Computed values

GeS [P2<sub>1</sub>/m], p-type transport by r²SCAN+SOC (remark: The undoped crystal's own electrons and holes change the coefficient by 10 μV/K or more up to 10¹⁹ per cm³ at 600 K and up to 10¹⁹ at 900 K, and the second set's often at heavier doping and lower temperature too. Those values hang on the gap, and on giving electrons and holes the same relaxation time. r2SCAN usually makes a gap too narrow. HSE06 gives these bands a gap of 0.47 eV) => Seebeck coefficient S at T = 900 K and doping concentration 1e+18 cm⁻³ 16 uV/K, Seebeck coefficient S at T = 900 K and doping concentration 1e+19 cm⁻³ 161 uV/K, Seebeck coefficient S at T = 900 K and doping concentration 1e+20 cm⁻³ 204 uV/K, Seebeck coefficient S at T = 900 K and doping concentration 1e+21 cm⁻³ 132 uV/K
Mg<sub>5</sub>CdO<sub>6</sub> [C2/m] by DFT-r2SCAN => minimum magnesium–oxygen bond distance d<sub>min</sub> 2.03 Å, minimum cadmium–oxygen bond distance d<sub>min</sub> 2.26 Å
ordered Sc<sub>0.25</sub>Ga<sub>0.75</sub>N [Cm], N vacancy, site 2a at 0.06 0 0.71, in the growth that favours it most by r²SCAN with HSE06 band edges (remark: further charges may be stable) => defect formation energy at mid-gap 1.11 eV
AgAlGeSe<sub>4</sub> [I-4], at 300 K by r²SCAN+rVV10 => lattice thermal conductivity along the a axis 1.8 W m⁻¹ K⁻¹, lattice contribution to the b-axis thermal conductivity 1.8 W m⁻¹ K⁻¹, κ<sub>lat</sub> (c axis) 1.9 W m⁻¹ K⁻¹
CsYHgF<sub>6</sub> [P312], +2% uniaxial strain along [0001] by DFT-r2SCAN => lowest ω<sub>opt</sub>(Γ) (< 0 if imaginary) 50.56 cm⁻¹, average ε<sub>∞</sub> 2.071, zero-frequency electronic refractive index (directional average) 1.439, Δn (n<sub>e</sub> − n<sub>o</sub>) -0.069
Cs<sub>3</sub>SI [P4/nmm] by DFT-r2SCAN => modulus of rigidity (G) 6 GPa, tensile modulus 16 GPa
KMnCl3 [Pm-3m], -2% biaxial strain in the (111) plane by MACE-MPA-0 (machine-learned potential) => ΔE vs. the undeformed cell 4.207 meV atom⁻¹, mean in-plane stress σ<sub>∥</sub> (positive = tensile) -1.325 GPa
CuAu<sub>2</sub>PS<sub>4</sub> [P1] by DFT-r2SCAN => largest ω<sub>LO</sub> among the polar modes 523 cm⁻¹
W<sub>3</sub>Pt/a-Al<sub>2</sub>O<sub>3</sub> by r²SCAN with HSE06 band edges (remark: a learned potential made the glass; doubtful) => Schottky barrier to the valence band 3.803 eV
CuAsTeO<sub>6</sub> [P-31c] by r²SCAN+U => unsigned quadrupole coupling constant (QCC) of As 16.0 MHz, maximum arsenic nuclear quadrupole resonance (NQR) frequency 7.98 MHz, zz component of the Te electric-field-gradient tensor in its principal axis system 5.69 ×10²¹ V/m², asymmetry parameter η of the Te EFG tensor 0.00, zz component of the O electric-field-gradient tensor in its principal axis system -12.9 ×10²¹ V/m², asymmetry parameter η of the O EFG tensor 0.71
Cs<sub>2</sub>ZrI<sub>4</sub>Br<sub>2</sub> [C2/m] by r²SCAN+rVV10 => effective mass of holes in the b direction 0.75 mₑ, hole effective mass m<sub>h</sub>* at 14° from [001] 5.0 mₑ, hole effective mass at 14° from the a* axis 20 mₑ
La<sub>2</sub>SiC [P1] by DFT-r2SCAN => ħω_p 1.01 eV, root-mean-square Fermi velocity 1.39 ×10⁵ m/s, product of resistivity and mean free path 72.3 ×10⁻¹⁶ Ω m², minimum plasma frequency 0.91 eV, largest principal value of ω<sub>p</sub> 1.10 eV, best-axis ρλ 61.4 ×10⁻¹⁶ Ω m²
MgMn<sub>2</sub>S<sub>4</sub> [I4<sub>1</sub>/amd] by DFT-r2SCAN => minimum manganese–sulfur bond distance d<sub>min</sub> 2.36 Å, minimum magnesium–sulfur bond distance d<sub>min</sub> 2.43 Å
In<sub>2</sub>Sb<sub>2</sub>S<sub>3</sub>Se<sub>3</sub> [R3m], -1% biaxial strain in the (0001) plane by r²SCAN+D3(BJ) => lowest ω<sub>opt</sub>(Γ) (< 0 if imaginary) 18.19 cm⁻¹
LaYSn2Sb2O12 [P31m], +2.25% biaxial strain in the (0001) plane by DFT-r2SCAN => calculated band gap 2.2 eV
La<sub>2</sub>AgSi<sub>3</sub> [Fmmm] by DFT-r2SCAN => silicon 3p occupation number per atom 2.9, occupied Si 3p band centre relative to E<sub>F</sub> -3.22 eV
HfSiO4 [I41/amd], F on O's site next to a vacancy of Hf by PBE0 (remark: the host may rearrange around F_O–v_Hf(+1)) => (+/-) thermodynamic transition level above the valence band edge 1.80 eV
Rb2LaPuTe4 [P2/m] by r²SCAN+rVV10 => E<sub>hull</sub> 1 meV atom⁻¹, cohesive energy (E<sub>coh</sub>) 4.05 eV/atom, D<sub>calc</sub> 5.59 g/cc, formation energy per atom including spin-orbit coupling -1.582 eV/atom
BaMnAs2O8 [C2/m] by DFT-PBEsol (remark: not the ground state) => maximum local spin moment 2.462 μB
NaBa<sub>3</sub>NpO<sub>6</sub> [R-3c] by r²SCAN+U => net spin moment 0.2 μB per atom
Ba2CaF6 [Immm] by DFT-HSE06 => calculated band gap 8.7 eV
LuHfNO<sub>2</sub> [Imma] by DFT-r2SCAN => mean atomic volume 13 A^3/atom
Cu2CdSnS4 [Pmn21], Cd on Cu's site by DFT-HSE06 => (+/0) thermodynamic transition level above the valence band edge 1.12 eV, (+/0) thermodynamic transition level below the conduction band edge 0.01 eV
Ba<sub>4</sub>AmRu<sub>3</sub>O<sub>12</sub> [C2/m] by DFT-r2SCAN => D(E<sub>F</sub>) with spin-orbit interaction 0.26 per eV per atom
YAuAl [P-6m2] by DFT-r2SCAN => mean atomic volume 21 A^3/atom
RhPSe [P2<sub>1</sub>3] by r²SCAN+SOC (remark: The undoped crystal's own electrons and holes change the coefficient by 10 μV/K or more up to 10¹⁸ per cm³ at 900 K, and the second set's often at heavier doping and lower temperature too. Those values hang on the gap, and on giving electrons and holes the same relaxation time. r2SCAN usually makes a gap too narrow. HSE06 gives these bands a gap of 1.79 eV) => intrinsic Seebeck coefficient at 900 K with DOS scattering 652 uV/K
La<sub>3</sub>MgAg<sub>4</sub> [P4/mmm] by DFT-r2SCAN => J<sub>s</sub> 0.012 T, spin polarization at the Fermi level 8 %
BaPtBr<sub>4</sub> [I-4m2] by r²SCAN+rVV10 => enthalpy of formation -1.3 eV/atom
Ba<sub>2</sub>SrPd<sub>4</sub>Sn<sub>3</sub> [P-4m2], neutral antisite Pd on the Sn sublattice (4-fold site), 30-atom cell by DFT-PBEsol => average outward relaxation of the first-neighbor shell around the defect 0.273 Å, largest atomic shift in the host crystal 0.281 Å
KIn<sub>2</sub> [Imma] by r²SCAN+rVV10 => mean atomic volume 31 A^3/atom
Sr<sub>2</sub>C<sub>3</sub> [Fdd2] by DFT-HSE06 => high-frequency relative permittivity 5.87, n 2.42, birefringence magnitude 0.492, normal-incidence reflectance below the band gap 0.173, α<sub>e</sub> 13.9 Å³ per formula unit
MnAu<sub>8</sub> [I4/mmm] by DFT-r2SCAN => logarithmic derivative of the magnetic moment with respect to volume 0.16, bulk modulus B 147 GPa